Computed values

| Compound | Space group | Functional | Mean Bader charge on thallium atoms [e] | Mean Bader charge on silver atoms [e] | Mean Bader charge on bromine atoms [e] | Mean Bader charge on chlorine atoms [e] |
|---|---|---|---|---|---|---|
| Tl2AgBrCl3 | Amm2 | r2SCAN+rVV10 | 0.74 | 0.72 | -0.47 | -0.58 |